CoMn (space group R-3m) was studied in MEAM (force field), where its volume of the unit cell (hexagonal axes, 6 atoms) equals 69.07 Å³.
Within DFT (PBE), TaVCa2O6 (space group P4/mmm, no. 123) is found to have a cell volume V of 122.9 Å³ and a number of atoms in the cell of 10.